Simulation summary

WC gives tetragonal CoPt₈ [No. 139] a density of states within about 0.2 eV of the Fermi level of 1.417 states/eV per atom, a spin polarisation near the Fermi level of -32.54 % and a largest spin moment on one atom of 2.114 μB.
r2SCAN+rVV10 gives orthorhombic Ag₂Be₂SnS₅ [No. 33] an energy of formation of -0.62 eV/atom.
r2SCAN+U gives VWF6 [R-3] an energy of formation of -2.83 eV/atom.
hybrid DFT (HSE06) gives Ge on Ti's site in amorphous TiO2 (mean over sites) (remark: this method missed its lab check; a learned potential made the glass; only 2 of 6 sites gave a value) a vertical level above valence band (charge +1 to 0) of 2.60 eV and a vertical level below conduction band (charge +1 to 0) of 1.65 eV.
hybrid DFT (HSE06) predicts that rhombohedral In₅AlP₂As₄ [No. 146] has a highest zone-centre vibration of the computed cell of 378.0 cm⁻¹.
hybrid DFT (HSE06) gives monoclinic Gd₂Zr₂O₇ [No. 14] a calculated band gap of 5.48 eV.
r2SCAN+rVV10 gives trigonal ordered MoTe₁.₅Se₀.₅ [No. 156] (300 K) a lattice thermal conductivity (a) of 28 W/(m K), a lattice thermal conductivity (b) of 28 W/(m K) and a lattice thermal conductivity (c) of 1.6 W/(m K).
r2SCAN with hybrid band edges gives a-Mg₀.₇B₀.₃O₁.₁₅ deposited on single-layer tungsten disulfide (remark: a learned potential made the glass; this method failed its lab check) an electron barrier of 3.022 eV and a hole barrier of 1.932 eV.
DFT (r2SCAN) predicts that monoclinic Sr₃(BO₃)₂ [No. 12] has a mean Bader basin volume (Sr) of 16.6 Å³, a mean Bader basin volume (B) of 1.6 Å³ and a mean Bader basin volume (O) of 15.6 Å³.
r2SCAN+rVV10 predicts that monoclinic Sn₆SbTe₃S₂ [No. 12] has a plasma frequency of 3.31 eV, a rms Fermi velocity of 6.11 ×10⁵ m/s, a resistivity times mean free path of 30.0 ×10⁻¹⁶ Ω m², a lowest plasma frequency of 3.12 eV, a highest plasma frequency of 3.65 eV and a resistivity times mean free path along best axis of 26.4 ×10⁻¹⁶ Ω m².
r2SCAN+U+rVV10 predicts that Cr3H9S2O15 [P1] has an energy above hull of 0.0 meV/atom and a density of 3.08 g/cm³.
PBEsol+DMFT at 600 K gives LiMn8N12 [P-6m2] (double counting: following, bands: pbesol, kelvin: 600) a magnetic ions' share of the states at the poorer edge of the gap by DMFT, taken as 0 if there is no gap or a wide band sets it of 0.00 % and a mean lasting moment of the Mn atoms by DMFT of 0.60 μB.
r2SCAN+rVV10 predicts that monoclinic C₂H₆TeI₂ [No. 15] has an elastic constant (C44) of 4.6 GPa, an elastic constant (C55) of 9.0 GPa, an elastic constant (C66) of 5.9 GPa, an elastic constant (C15) of 2.1 GPa, an elastic constant (C25) of -2.9 GPa and an elastic constant (C35) of 5.1 GPa.
DFT (r2SCAN) gives monoclinic YAu₂(SO₄)₄ [No. 12] (600 K) a lattice thermal conductivity of 1.3 W/(m K), an isotopically pure lattice thermal conductivity of 1.3 W/(m K), a lattice thermal conductivity in 100 nm grains of 1.2 W/(m K), a lattice thermal diffusivity of 0.52 mm²/s, an isochoric heat capacity of 2.56 MJ/(m³ K) and a heat capacity weighted anharmonic linewidth percent of frequency of 5.8.
DFT (r2SCAN) predicts that tetragonal La₂IrIn₈ [No. 123] has a states at the Fermi level per eV per atom of its element (La 5d) of 0.46, a states at the Fermi level per eV per atom of its element (La 4f) of 0.13, a states at the Fermi level per eV per atom of its element (Ir 5d) of 0.36, a states at the Fermi level per eV per atom of its element (In 5s) of 0.070 and a states at the Fermi level per eV per atom of its element (In 5p) of 0.23.
DFT (r2SCAN) gives BiNb3O10 [Fddd] a volume of 13.7 Å³/atom.
r2SCAN with HSE06's shift gives amorphous germanium-tellurium-selenium (5 at.% Ge, 37 at.% Te and 58 at.% Se) (remark: a learned potential made the glass) a refractive index at 1550 nm of 3.551.
DFT (r2SCAN) gives hexagonal LaNi₃Pd₂ [No. 191] a field gradient Vzz (La) of 10.4 ×10²¹ V/m², a field gradient's asymmetry (La) of 0.00, a quadrupole coupling size (La) of 51.7 MHz, a highest NQR line (La) of 11.1 MHz, a field gradient Vzz (Ni) of 0.91 ×10²¹ V/m² and a field gradient's asymmetry (Ni) of 0.10.
DFT (r2SCAN) gives tetragonal TaV₂Co₅ [No. 139] a plasma frequency of 2.97 eV, a rms Fermi velocity of 2.34 ×10⁵ m/s, a resistivity times mean free path of 15.1 ×10⁻¹⁶ Ω m², a lowest plasma frequency of 2.81 eV, a highest plasma frequency of 3.04 eV and a resistivity times mean free path along best axis of 14.0 ×10⁻¹⁶ Ω m².
r2SCAN+rVV10 gives tetragonal ZrSnPo [No. 129] a unscreened plasma energy of free electrons of 2.47 eV, a least unscreened plasma energy over polarisations of 0.91 eV, a sunlight absorbed by an opaque piece of 51 %, a daylight through a 10 nm film of 20 % and a mean interband ε2 from 800 to 2500 nm of 13.
DFT (r2SCAN) predicts that tetragonal La₂Pd₂In [No. 127] has a field gradient Vzz (La) of -2.20 ×10²¹ V/m², a field gradient's asymmetry (La) of 0.37, a quadrupole coupling size (La) of 11.0 MHz, a highest NQR line (La) of 2.32 MHz, a field gradient Vzz (Pd) of 12.0 ×10²¹ V/m² and a field gradient's asymmetry (Pd) of 0.58.
r2SCAN+rVV10 predicts that cubic RuPdP [No. 216] has a density of states within about 0.2 eV of the Fermi level of 0.376 states/eV per atom and a mean Fermi velocity of 7.522 10⁵ m/s.
r2SCAN+rVV10 predicts that Sr4Sn2Bi5 [P2/m] has a states at the Fermi level of 0.42 per eV per atom.
r2SCAN with HSE06 band edges gives P vacancy in Ga3AlP4 [P-43m] (in the growth that favours it most) (remark: further charges may be stable) a formation energy with Fermi level at valence band top (charge +3) of 1.42 eV, a formation energy with Fermi level at valence band top (charge +2) of 1.68 eV, a formation energy with Fermi level at valence band top (charge +1) of 1.89 eV, a formation energy with Fermi level at valence band top (charge 0) of 3.10 eV, a formation energy with Fermi level at valence band top (charge -1) of 4.37 eV and a formation energy with Fermi level at valence band top (charge -2) of 6.43 eV.